Calculated properties

Crystal  Space group  Method  Result
rock-salt YN  Fm-3m, #225  MS2  cell volume V (8 atoms) 116.5 Å³; volume per atom 14.56 Å³
triclinic PtCuF6  P-1, #2  r2SCAN+U  unit cell volume 96.64 Å³; number of atoms in the cell 8